Computed values

formula, symmetry, system, method, surface electron affinity [eV]
lead cadmium sulfide Pb4CdS5, Immm, "(010)-oriented surface, film 11.7 angstroms in thickness", vdW-DF3-opt1, 3.4
Na3AlH6, P21/c, "(001) surface, ending in H over H and NaAl, from the bulk band edges", DFT-HSE06, 1.3
(100)-oriented orthorhombic silver indium selenide surface, -, film 7.3 angstroms in thickness, HISS, 4.3
(100)-oriented In2TeS4 surface, I4/m, "terminated by 2 S, with In2Te beneath, from the bulk band edges", DFT-HSE06, 4.4